First-principles data

We ran r2SCAN+rVV10 on C11H10N4O3S2 (space group P-1) and found that its electron mass (along [10−1]) is 3.0 m_e and its electron mass (at 27° from [101]) is 42 m_e.

When PbTiSe<sub>3</sub> (space group P4mm) is calculated with HSE, the computed band gap is 0.73 eV.

We ran r2SCAN+rVV10 on SeF (space group P1) and found that its distance to the next valence band is 0.29 eV.

We ran r²SCAN on Ta<sub>2</sub>Nb<sub>5</sub> (space group R-3m) and found that its unscreened plasma energy of free electrons is 7.81 eV, its lowest plasmon is 10.33 eV, its plasmonic quality −ε1/ε2 at 633 nm is 0.13, its sunlight absorbed by an opaque piece is 31 %, its daylight through a 10 nm film is 27 % and its width of hyperbolic range is 0.00 eV.

We ran r2SCAN+rVV10 on melt-quenched amorphous Hf<sub>0.54</sub>Ti<sub>0.46</sub>O<sub>2</sub> (remark: a learned potential made the glass) and found that its harmonic heat capacity (100 K) is 0.144 J/(g K), its harmonic heat capacity (150 K) is 0.223 J/(g K), its harmonic heat capacity (200 K) is 0.286 J/(g K), its harmonic heat capacity (250 K) is 0.334 J/(g K), its harmonic heat capacity (300 K) is 0.369 J/(g K) and its harmonic heat capacity (400 K) is 0.414 J/(g K).

We ran r2SCAN+rVV10 on Tl3Ce3TiS8 (space group R-3m) and found that its nearest neighbours (Ti–S) is 2.50 Å, its nearest neighbours (Ce–S) is 2.81 Å and its nearest neighbours (Tl–S) is 3.17 Å.

When TiPtSSe3 (space group Pm) (+1.5% biaxial strain in the (100) plane, other dimensions held) is calculated with r2SCAN+D3(BJ), the energy relative to the unstrained cell is 4.939 meV/atom and the mean in-plane stress, positive in tension is 2.446 GPa.

We ran r2SCAN+rVV10 on K2SiSeS2 (space group C2/m) and found that its energy above hull is 3 meV/atom, its cohesive energy is 3.84 eV/atom and its density is 2.47 g/cm³.

When Ca<sub>2</sub>IrPd<sub>3</sub>Ge<sub>4</sub> (space group P-4m2) is calculated with r²SCAN, the width of hyperbolic range is 0.00 eV and the mean interband ε2 from 800 to 2500 nm is 36.

When the (11-20) face of Pt<sub>2</sub>NiCu<sub>5</sub> (space group R3m) (6.6 Å film) is calculated with optB88-vdW, the work function is 4.75 eV.

We ran HSE06+D3 on Sb<sub>2</sub>Se<sub>2</sub>Te (space group R-3m) (at 0.5 GPa) and found that its computed band gap is 0.71 eV.

When La<sub>8</sub>PtIn<sub>2</sub> (space group C2/m) is calculated with r²SCAN, the shear modulus is 15.6 GPa, the Young's modulus is 41.6 GPa, the Poisson ratio is 0.34, the density is 7.24 g/cm³, the hydrostatic bulk modulus is 42.4 GPa and the universal anisotropy index is 0.68.

We ran r²SCAN on HfAu<sub>2</sub>Zn (space group Fm-3m) and found that its shear modulus is 21.4 GPa, its Young's modulus is 61.2 GPa, its Poisson ratio is 0.43, its density is 15.2 g/cm³, its hydrostatic bulk modulus is 154 GPa and its universal anisotropy index is 5.7.

When Cs<sub>5</sub>K<sub>3</sub>Cl<sub>8</sub> (space group R-3m) is calculated with r2SCAN+rVV10, the electron density of states mass is 0.44 m_e, the effective density of conduction states at 300 K is 7.3e+18 per cm³, the distance to the next conduction band is 0.31 eV, the hole mass is 2.2 m_e, the hole density of states mass is 14 m_e and the effective density of valence states at 300 K is 1.3e+21 per cm³.

When SrCoB (space group P4/nmm) is calculated with r2SCAN+rVV10, the bulk modulus is 59 GPa.

When Ta2TiRh9 (space group P-3m1) is calculated with GGA-PBEsol, the volume is 14.1 Å³/atom.